We ran SCAN on MnSi$_2$ [Fm$\bar{3}$m] (remark: another spin order may be lower) and found that its net magnetic moment is 2.12 μB/formula unit.
When MoN$_2$H$_2$ [P6$_3$/mmc] is calculated with r²SCAN+rVV10, the net magnetic moment is 0.00 μB/formula unit.